Calculated properties

formula & symmetry & functional & E above hull [meV/atom] & cohesive energy [eV atom⁻¹] & Fermi-level density of states [per eV per atom] & unenhanced Sommerfeld coefficient γ [mJ/(mol K²)] & ρ$_{calc}$ [g/cm^3] \\
\hline
CaCu$_3$S$_3$ & R$\bar{3}$, no. 148 & r2SCAN meta-GGA & 33 & 4.09 & 0.60 & 9.80 & 4.34 \\